Computed values

Q: What does HSE06+BSE give for AgH2PO4 in #43 (at the lattice parameters of KH2PO4)?
A: The lowest direct exciton binding energy is 2.289 eV.

Q: What does HSE06+BSE give for alpha-magnesium sesquicarbide?
A: The lowest direct exciton binding energy is 0.680 eV, the lowest optically allowed excitonic transition energy is 3.047 eV and the index of refraction at 589 nm (excitons included) is 2.605.

Task: estimate the HSE06+BSE result for rhombohedral boron nitride.
Answer: lowest direct exciton binding energy 0.833 eV, lowest optically allowed excitonic transition energy 5.169 eV and index of refraction at 589 nm (excitons included) 2.209
When BN (hexagonal, P63/mmc) is measured, the exciton binding energy is 130 meV, or 0.13 eV. When BN (phase not stated) is measured, the refractive index is 2.14 (ceramic, at 1e+06 nm, at 300 GHz, partly sample-dependent).

Q: What does HSE06+BSE give for CsHF in C2/m (+1.5% uniaxial strain along [100])?
A: The lowest direct exciton binding energy is 1.327 eV, the lowest optically allowed excitonic transition energy is 6.000 eV and the index of refraction at 589 nm (excitons included) is 1.561.

Q: What does HSE06+BSE give for C10H6Ga2F4N4 in #12?
A: The lowest direct exciton binding energy is 1.504 eV, the lowest optically allowed excitonic transition energy is 3.582 eV and the index of refraction at 589 nm (excitons included) is 1.762.

Task: estimate the HSE06+BSE result for tetragonal LaVO4 in I41/amd (remark: doubtful).
Answer: lowest direct exciton binding energy 1.051 eV, lowest optically allowed excitonic transition energy 4.086 eV and index of refraction at 589 nm (excitons included) 2.103

Task: estimate the HSE06+BSE result for C8H14O4 in #1 (+0.5% isotropic strain within the (010) plane).
Answer: lowest direct exciton binding energy 4.095 eV, lowest optically allowed excitonic transition energy 5.886 eV and index of refraction at 589 nm (excitons included) 1.647

Q: What does HSE06+BSE give for YScCu2O4 in P-3m1?
A: The lowest direct exciton binding energy is 0.499 eV, the lowest optically allowed excitonic transition energy is 3.291 eV and the index of refraction at 589 nm (excitons included) is 2.437.

Task: estimate the G0W0+BSE result for CsK2Ag3C6 in #12.
Answer: lowest direct exciton binding energy 1.064 eV and index of refraction at 589 nm (excitons included) 1.870

Q: What does HSE06+BSE give for ScAgF4 in #123?
A: The lowest direct exciton binding energy is 1.671 eV and the index of refraction at 589 nm (excitons included) is 1.698.

Q: What does HSE06+BSE give for KN3 (potassium azide) in #166 (+6.75% shear, axes [1-100] and [11-20])?
A: The lowest direct exciton binding energy is 3.982 eV and the lowest optically allowed excitonic transition energy is 4.481 eV.

Task: estimate the HSE06+BSE result for α-cristobalite germanium dioxide (under uniaxial strain of -1% in the [100] direction).
Answer: lowest direct exciton binding energy 0.980 eV and index of refraction at 589 nm (excitons included) 1.748
As measured, unstrained GeO2 (quartz, P3121) has a refractive index of 1.735.

Q: What does G0W0+BSE give for TlInSeCl6 in I-4 (on the lattice of TlInSeBr6)?
A: The lowest direct exciton binding energy is 1.039 eV, the lowest optically allowed excitonic transition energy is 4.043 eV and the index of refraction at 589 nm (excitons included) is 2.071.

Task: estimate the HSE06+BSE result for Hf3SiO8 in I-42m.
Answer: lowest direct exciton binding energy 0.806 eV, lowest optically allowed excitonic transition energy 6.093 eV and index of refraction at 589 nm (excitons included) 2.118

Task: estimate the G0W0+BSE result for C8H26Al2N4 in #2 (at 4.5 GPa).
Answer: lowest direct exciton binding energy 0.832 eV, lowest optically allowed excitonic transition energy 5.419 eV and index of refraction at 589 nm (excitons included) 1.776

Task: estimate the HSE06+BSE result for C4H5BrN2O in P-1.
Answer: lowest direct exciton binding energy 1.734 eV, lowest optically allowed excitonic transition energy 3.832 eV and index of refraction at 589 nm (excitons included) 1.818

Q: What does HSE06+BSE give for CdI2-type vanadium diiodide?
A: The lowest direct exciton binding energy is 2.617 eV and the lowest optically allowed excitonic transition energy is 2.991 eV.

Task: estimate the G0W0+BSE result for SrTiO3 (strontium titanate) in #161.
Answer: lowest direct exciton binding energy 0.435 eV and index of refraction at 589 nm (excitons included) 2.347
In the lab, SrTiO3 (Pm-3m) shows a refractive index of 2.409 (single crystal, at 589 nm, Verneuil boule).

Task: estimate the HSE06+BSE result for SrZnF4 in #88 (+0.5% isotropic strain within the (100) plane).
Answer: lowest direct exciton binding energy 1.656 eV, lowest optically allowed excitonic transition energy 5.913 eV, energy at which optical absorption first reaches 10 per micrometre 5.775 eV, R(589 nm) 4.225 % and RI at 589 nm 1.517
In experiments on unstrained SrZnF4 (I41/a), the refractive index is 1.455 (at 589 nm).

Task: estimate the G0W0+BSE result for tetragonal magnesium fluoride (+2% isotropic strain within the (110) plane).
Answer: lowest direct exciton binding energy 1.656 eV, lowest optically allowed excitonic transition energy 9.829 eV and index of refraction at 589 nm (excitons included) 1.380
In the lab, unstrained MgF2 (P42/mnm) shows a refractive index of 1.378 (at 1000 nm, Kodak Irtran 1).

Task: estimate the HSE06+BSE result for YVO4 in I41/amd.
Answer: lowest direct exciton binding energy 1.333 eV, lowest optically allowed excitonic transition energy 3.682 eV and index of refraction at 589 nm (excitons included) 2.071
Experiment gives YVO4 (I41/amd) a refractive index of 2.1 (tetragonal, single crystal, average index).

Task: estimate the G0W0+BSE result for AgAlCl3Br in #1 (at the lattice parameters of AgGaCl3Br).
Answer: lowest direct exciton binding energy 1.591 eV, lowest optically allowed excitonic transition energy 5.044 eV and index of refraction at 589 nm (excitons included) 1.700

Task: estimate the HSE06+BSE result for HfTiO4 in I41/amd.
Answer: lowest direct exciton binding energy 0.631 eV and index of refraction at 589 nm (excitons included) 2.171
Experimentally, HfTiO4 (orthorhombic, Pbcn) has a refractive index of 2.08 (film, at 550 nm, as deposited, XPS Hf:Ti 0.48:0.52).

Task: estimate the G0W0+BSE result for NaAgF2 in #11 (under uniaxial strain of +2% in the [100] direction).
Answer: lowest direct exciton binding energy 1.341 eV, lowest optically allowed excitonic transition energy 3.163 eV and index of refraction at 589 nm (excitons included) 1.656